Simulation summary

r2SCAN+rVV10 gives RbMn4AsTe3 [Cmcm] a conventional cell volume of 1125 Å³, a number of formula units Z of 4 and a volume per atom of 31.26 Å³.
PET-OMat-S (machine-learned potential) gives Ba2Ir3Pt [C2/c] a conventional cell volume (Z = 4) of 508.5 Å³.
AM05 gives TaNbMo [P3m1] a conventional cell volume of 49.97 Å³ and a number of atoms in the cell of 3.
r2SCAN predicts that CuAg2Al3O6 [C2/m] has a conventional cell volume (Z = 2) of 254.9 Å³.